Simulation summary

BaCuAsS4 in I-4, no. 82 | r2SCAN+rVV10 | electron effective mass: 1.50 m_e
Lu(SH)S in Cmc21 | r2SCAN+rVV10 | electron effective mass: 0.75 m_e
orthorhombic GeS in Pnma, +3.6% shear strain between [100] and [010] | MS2 (remark: doubtful) | electron effective mass: 0.40 m_e
C10H6Se2 in P-1, no. 2, P = 0.5 GPa | r2SCAN+D3(BJ) | electron effective mass: 1.31 m_e
C6H12N2O7P2 in P-1, no. 2 | r2SCAN+rVV10 | electron effective mass: 14.00 m_e
KFeTeO6 in P312, no. 149 | r2SCAN+U | electron effective mass: 3.40 m_e
NaAgBr4 in P2_1/c, no. 14 | r2SCAN+rVV10 | electron effective mass: 1.00 m_e
Ni3PoO6 in R3 | r2SCAN+U | electron effective mass: 0.40 m_e
Li2BiPuS4 in P2/m, no. 10 | DFT (r2SCAN) | electron effective mass: 16.00 m_e
AlB4As5 in Imm2, no. 44 | GFN1-xTB (tight binding) (remark: doubtful) | electron effective mass: 0.36 m_e
Rb2IF7 in C2/c | DFT (r2SCAN) | electron effective mass: 6.60 m_e
Rb4Ru2OCl10 in I4/mmm, no. 139 | r2SCAN+rVV10 | electron effective mass: 29.00 m_e
Ta2O5 in Pbam, -1% uniaxial strain along [100] | mBJ | electron effective mass: 0.83 m_e
BaPbO2 in Pmc2_1, no. 26 | rev-vdW-DF2 | electron effective mass: 0.63 m_e
C17H19NO2S in Cc, no. 9 | r2SCAN+rVV10 | electron effective mass: 26.00 m_e
AgIr(SO4)2 in C2/m, no. 12 | DFT (r2SCAN) | electron effective mass: 1.90 m_e